DFT results

formula  symmetry  system  method  electronic relative permittivity εel provided to AMSET
CaMg4SnBi2  Amm2, orthorhombic  -  perturbation theory (r²SCAN)  12.8
PbZnTe2  R3m, rhombohedral  temperature: 600, bands: hse06, carriers: holes, doping: 19  perturbation theory (r²SCAN)  10.4
Ba4Cu2O7  P2_1/c, monoclinic  -  perturbation theory (r²SCAN+U)  6.1
NaInSb2  P-42_1m, tetragonal  temperature: 600, bands: hse06, carriers: holes, doping: 19  perturbation theory (r²SCAN)  14.2